Calculated properties

compound & symmetry & method & result \\
\hline
TaNbPt2Ga2 & #6 & r²SCAN & unit-cell volume 437.0 Å³; number of formula units Z 4 \\
BN & P-6m2 & rev-vdW-DF2 & unit cell volume 35.36 Å³; number of formula units Z 2 \\